Calculated properties

[PBEsol] hexagonal tungsten mononitride in #187: volume of the conventional unit cell (2 atoms) = 20.11 Å³
[PET-MAD-S 1.6 (machine-learned potential)] NbSi5C6 in P3m1: volume of the conventional unit cell = 131.5 Å³, number of atoms in the cell = 12